| Compound | Space group | Functional | Remark | Result |
|---|---|---|---|---|
| Li11Mn5SbO18 | Fdd2, no. 43 | r²SCAN+U | - | conventional cell volume 2442 Å³; number of formula units Z 8 |
| Ti3H4Se8 | P-1, no. 2 | r²SCAN+D4 | - | cell volume 329.4 Å³; number of atoms in the cell 15 |
| TiO2 | P42/nmc | WC | - | unit cell volume (Z = 2) 58.06 Å³ |
| Ba2RhAg2 | C2/m | r²SCAN | - | unit cell volume (Z = 4) 585.2 Å³ |
| NaAg3ZrS4 | P-43m, no. 215 | LDA | - | volume of the conventional unit cell (Z = 1) 208.9 Å³ |
| ordered Mg0.625Hg0.375S0.5Se0.5 | R3m, no. 160 | GGA-PBE | - | unit cell volume (hexagonal axes) 1266 Å³; number of atoms in the cell 48; volume per atom 26.37 Å³ |
| BaMg2AgIn | I4mm, no. 107 | SOGGA | - | unit-cell volume (Z = 2) 271.9 Å³ |
| MgMn2Pd3 | P2/m, no. 10 | r²SCAN | - | volume of the unit cell (Z = 13) 1173 Å³ |
| Y2InSc3O6 | C2/m, no. 12 | GGA-PBEsol | - | volume of the conventional unit cell (Z = 2) 383.6 Å³ |
| NiAlSb | F-43m, no. 216 | SCAN | - | unit cell volume (12 atoms) 204.3 Å³ |
| Mn2Ni | Pnma, no. 62 | r²SCAN | - | volume of the unit cell (Z = 4) 155.2 Å³ |
| Ga2Ge2O7 | C2/m, no. 12 | LDA | - | unit cell volume (22 atoms) 241.6 Å³ |
| Ti3HfCN3 | P4mm, no. 99 | GFN1-xTB (tight binding) | - | unit cell volume 77.49 Å³; number of atoms in the cell 8 |
| CaGeN | P4/nmm, no. 129 | LDA | - | cell volume V 90.93 Å³; number of atoms in the cell 6 |
| rock-salt ZrB | - | GGA-PBE | - | conventional cell volume (Z = 4) 118.0 Å³ |
| ordered CdSe0.2Te0.8 | R3m, no. 160 | bond-order (force field) | - | cell volume (hexagonal axes) 979.8 Å³; number of atoms in the cell 30; volume per atom 32.66 Å³ |
| B13C2 | R-3m, no. 166 | r²SCAN | - | cell volume (hexagonal axes, 45 atoms) 333.4 Å³; volume per atom 7.410 Å³ |
| Ni5Te4 | Pmm2, no. 25 | r²SCAN | - | cell volume V (Z = 1) 171.8 Å³; volume per atom 19.09 Å³ |
| SrAuIn | Pnma | HSE | - | unit cell volume (Z = 4) 319.4 Å³ |
| Ti4N3 | I4/mmm, no. 139 | r²SCAN | - | unit-cell volume 150.5 Å³; number of atoms in the cell 14; volume per atom 10.75 Å³ |
| Li3AlGa2S3Se3 | Cm, no. 8 | GGA-PBEsol | - | unit cell volume (24 atoms) 415.9 Å³ |
| LaLu2Cu | P4mm, no. 99 | HSE | - | volume of the conventional unit cell (Z = 1) 110.9 Å³; volume per atom 27.73 Å³ |
| NbRuAs | F-43m, no. 216 | r²SCAN | - | cell volume V 209.2 Å³; number of formula units Z 4; volume per atom 17.44 Å³ |
| InYS2 | Cmme | GGA-PBEsol | - | conventional cell volume (16 atoms) 343.4 Å³; volume per atom 21.46 Å³ |
| In2SeS2 | I4_1md, no. 109 | r²SCAN | - | unit-cell volume (Z = 4) 625.0 Å³ |
| Mg2Ni | I4/mcm, no. 140 | BEEF-vdW | - | unit cell volume (12 atoms) 209.1 Å³ |
| CdAs2 | P21/c | r²SCAN | - | volume of the conventional unit cell 660.8 Å³; number of atoms in the cell 24 |
| WCo4Pt | F-43m, no. 216 | TM | doubtful | volume of the unit cell (24 atoms) 285.4 Å³ |
| NbOsP | Pnma, no. 62 | r²SCAN | - | volume of the unit cell (12 atoms) 171.5 Å³; volume per atom 14.29 Å³ |
| BiMg30NiO32 | Pmmm | r²SCAN+U | - | volume of the conventional unit cell (Z = 1) 617.0 Å³ |
| ordered In0.25Ga0.75Sb | R3m, no. 160 | GGA-PBE | - | volume of the unit cell (hexagonal axes, 24 atoms) 759.1 Å³ |
| ScCu4Ga | Cmmm | GGA-PBEsol | - | conventional cell volume (Z = 2) 166.7 Å³ |